Computed values

BaNdCuS3 in Cmcm, #63 by GGA-PBE → volume of the unit cell 592.1 Å³, number of atoms in the cell 24
WS3 in P6/mmm, #191 by GGA-PBE → unit cell volume 336.0 Å³, number of formula units Z 3, volume per atom 28.00 Å³
MgZn3Se4 in P-43m by HISS+SOC → unit cell volume (8 atoms) 188.4 Å³
Ni7Pd3Au2 in P-1, #2 by r²SCAN → cell volume (Z = 2) 313.2 Å³
NaBa3SbO6 in R-3c, #167 by LDA → volume of the conventional unit cell (hexagonal axes) 1039 Å³, number of formula units Z 6
ScBi2AlO6 in P-6m2, #187 by r²SCAN → unit cell volume (10 atoms) 137.4 Å³, volume per atom 13.74 Å³
RbYSe2 in R-3m, #166 by r2SCAN+rVV10 → cell volume V (hexagonal axes) 361.8 Å³, number of atoms in the cell 12, volume per atom 30.15 Å³
Hf2N2O in Cmc21 by vdW-DF → unit-cell volume 412.8 Å³, number of formula units Z 4, volume per atom 20.64 Å³
CuAlCr4S8 in F-43m, #216 by MACE-MPA-0 (machine-learned potential) → cell volume (56 atoms) 986.4 Å³, volume per atom 17.61 Å³
Ca3Ni2Zn2As4 in P-3m1, #164 by r²SCAN → unit cell volume 218.6 Å³, number of atoms in the cell 11
Gd(SO4)F in P21/c by r²SCAN → unit-cell volume (Z = 4) 343.8 Å³, volume per atom 12.28 Å³
B4N3P in P-6m2 by LDA → cell volume V (Z = 1) 79.83 Å³, volume per atom 9.979 Å³
PbSnSe2 in P21/m by r2SCAN+rVV10 → volume of the unit cell (Z = 2) 220.1 Å³
TaMo in R-3m, #166 by rev-vdW-DF2 → unit-cell volume (hexagonal axes) 400.6 Å³, number of atoms in the cell 24
YInS2 in R-3m, #166 by r2SCAN+rVV10 → unit cell volume (hexagonal axes) 303.6 Å³, number of atoms in the cell 12
Cs6Au3I2Br in C2/m, #12 by r2SCAN+rVV10 → unit cell volume 1185 Å³, number of atoms in the cell 24, volume per atom 49.36 Å³
monteponite (CdO) by r²SCAN → unit cell volume (8 atoms) 104.2 Å³, volume per atom 13.03 Å³
HfZr5N8 in R-3m, #166 by PET-OMat-S (machine-learned potential) → unit cell volume (hexagonal axes, 42 atoms) 573.1 Å³, volume per atom 13.65 Å³
MgGe(OH)6 in P-1, #2 by HSE06+D3 → unit cell volume (56 atoms) 404.3 Å³, volume per atom 7.220 Å³
CoPt2Pd2 in I4/mmm, #139 by PET-OMat-S (machine-learned potential) → conventional cell volume 146.0 Å³, number of formula units Z 2, volume per atom 14.60 Å³
MnFeTeO6 in Pc, #7 by r2SCAN+U → unit cell volume (Z = 2) 194.4 Å³, volume per atom 10.80 Å³
Zr4MoC5 in I4/m by r²SCAN → cell volume V 248.0 Å³, number of atoms in the cell 20
AlAg in Pm-3m, #221 by MACE-MPA-0 (machine-learned potential) → unit cell volume 33.80 Å³, number of atoms in the cell 2
Mg2Cd2Zn2Se3S3 in P1, #1 by GGA-PBEsol → unit cell volume 284.4 Å³, number of formula units Z 1, volume per atom 23.70 Å³
rock-salt NaI by r²SCAN → unit cell volume (Z = 4) 270.5 Å³
tsumoite (BiTe) by r2SCAN+D4 → volume of the conventional unit cell 423.7 Å³, number of formula units Z 6
alpha-Ge by GGA-PBEsol → cell volume (8 atoms) 184.3 Å³
Rb3Na2I5 in Immm, #71 by r²SCAN → cell volume (20 atoms) 836.6 Å³, volume per atom 41.83 Å³
TiMoAlC in P-3m1, #164 by GGA-PBEsol → cell volume 106.3 Å³, number of formula units Z 2
SrFe2As2 in I4/mmm, #139 by BLYP → unit-cell volume (10 atoms) 203.5 Å³, volume per atom 20.35 Å³
MgIn2Se4 in P-42m, #111 by MS2 → volume of the conventional unit cell 199.0 Å³, number of atoms in the cell 7, volume per atom 28.43 Å³
MgTlO6I in P312, #149 by r²SCAN → volume of the conventional unit cell 109.2 Å³, number of formula units Z 1